Simulation summary

formula & space group & case & theory & remark & result \\
\hline
Zn3SSeTe & Cm & +3.38% shear strain between [001] and [010] & DFT (PBEsol) & doubtful & mean electronic relative permittivity 7.663; long-wavelength refractive index (mean over directions) 2.768 \\
CdTe$_4$Zn$_3$ & P$\bar{4}$m2 & +1.6% biaxial strain in the (001) plane & DFT (PBEsol) & doubtful & mean electronic relative permittivity 9.168; long-wavelength refractive index (mean over directions) 3.028 \\
Br$_2$Cl$_2$Li$_2$Mg & Cmmm & - & DFT (LDA) & - & mean electronic relative permittivity 3.201; long-wavelength refractive index (mean over directions) 1.789 \\
CaMgO2 & Pmmn & - & DFT (r2SCAN) & - & mean electronic relative permittivity 3.371; long-wavelength refractive index (mean over directions) 1.836 \\
AgBiCl$_6$CuK & R3 & - & DFT (r2SCAN) & - & mean electronic relative permittivity 3.309; long-wavelength refractive index (mean over directions) 1.819; birefringence (extraordinary less ordinary index) -0.248 \\
MgZnSeS & Cc & - & r2SCAN+D3(BJ)-ATM & - & mean electronic relative permittivity 4.854; long-wavelength refractive index (mean over directions) 2.203 \\
Rb2PdAsP & P21/m & -2.4% biaxial strain in the (001) plane & DFT (r2SCAN) & doubtful & mean electronic relative permittivity 6.768; long-wavelength refractive index (mean over directions) 2.602 \\
Cd$_3$Mg$_2$Te$_5$ & I$\bar{4}$m2 & +2.4% uniaxial strain along [100], other dimensions held & DFT (PBEsol) & doubtful & mean electronic relative permittivity 7.352; long-wavelength refractive index (mean over directions) 2.712 \\
AgInMg$_2$Se$_4$ & I$\bar{4}$2m & at 3 GPa & r2SCAN+D4 & - & mean electronic relative permittivity 5.612; long-wavelength refractive index (mean over directions) 2.369 \\
MgSnPAs & I212121 & - & DFT (PBEsol) & doubtful & mean electronic relative permittivity 10.63; long-wavelength refractive index (mean over directions) 3.260 \\
HgPb$_3$Se$_2$Te$_2$ & R3m & - & DFT (PBEsol) & doubtful & mean electronic relative permittivity 33.12; long-wavelength refractive index (mean over directions) 5.755 \\
LiNaSSeZn & Cm & - & DFT (r2SCAN) & - & mean electronic relative permittivity 4.684; long-wavelength refractive index (mean over directions) 2.164 \\
Ba$_7$Si$_{16}$Sr & Pm & - & DFT (r2SCAN) & doubtful & mean electronic relative permittivity 10.45; long-wavelength refractive index (mean over directions) 3.232 \\
Mg2AlGa3O8 & R-3m & +4.5% shear strain between [11-20] and [1-100] & r2SCAN+D4 & - & mean electronic relative permittivity 3.305; long-wavelength refractive index (mean over directions) 1.818 \\
BrCl$_4$IRb$_2$Se & I4mm & +1.2% biaxial strain in the (110) plane & DFT (r2SCAN) & - & mean electronic relative permittivity 3.757; long-wavelength refractive index (mean over directions) 1.938 \\
As$_2$CsRbSr$_2$ & P4mm & - & DFT (PBEsol) & doubtful & mean electronic relative permittivity 6.287; long-wavelength refractive index (mean over directions) 2.507 \\